Calculated properties

Crystal & Space group & Method & Result \\
\hline
Ce$_{2}$GeAt$_{2}$ & P$\bar{3}$m1 & r2SCAN+rVV10 & hole mass (in the ab plane) 40 m_e \\
C$_{15}$H$_{13}$FO$_{2}$ & P$\bar{1}$ & r2SCAN+rVV10 & hole mass (at 15° from [111]) 3.3 m_e; hole mass (at 22° from [1−11]) 4.6 m_e; hole mass (at 6° from a) 31 m_e \\
KLiPa$_{2}$S$_{5}$ & I4/mcm & r2SCAN & hole mass (in the ab plane) 3.0 m_e \\
CaNp4O12 & C2/m & r2SCAN & hole mass (along b) 22 m_e; hole mass (at 2° from the normal to the ab plane) 24 m_e \\
RbPb$_{2}$YF$_{8}$ & Pmmm & r2SCAN & hole mass (along b) 1.9 m_e; hole mass (along c) 2.1 m_e; hole mass (along a) 4.1 m_e \\
FeMoO₄F & C2/c, no. 15 & r2SCAN+U & hole mass (at 7° from the normal to the bc plane) 2.6 m_e; hole mass (along b) 6.5 m_e; hole mass (at 7° from c) 22 m_e \\
CrH$_{2}$C$_{4}$PO$_{4}$ & Cmce & r2SCAN+rVV10 & hole mass (along a) 4.5 m_e; hole mass (along c) 6.8 m_e \\
YCuSnS₃ & P2₁/m, no. 11 & r2SCAN & hole mass (at 7° from the normal to the ab plane) 0.68 m_e; hole mass (at 7° from a) 0.96 m_e; hole mass (along b) 2.8 m_e \\
K$_{2}$Dy$_{2}$NpSe$_{6}$ & C2/m & r2SCAN+rVV10 & hole mass (along a) 2.7 m_e; hole mass (along b) 8.5 m_e \\
Tl$_{3}$TiF$_{6}$ & Immm & r2SCAN+U & hole mass (along a) 14 m_e; hole mass (along c) 24 m_e \\
Ca$_{2}$V$_{2}$O$_{7}$ & C2/m & r2SCAN & hole mass (at 33° from a) 3.0 m_e; hole mass (along b) 6.5 m_e; hole mass (at 33° from the normal to the ab plane) 6.9 m_e \\
C20H18O & P-1 & r2SCAN+rVV10 & hole mass (at 7° from [10−1]) 4.5 m_e; hole mass (at 16° from [101]) 7.1 m_e; hole mass (at 6° from the normal to the ac plane) 27 m_e \\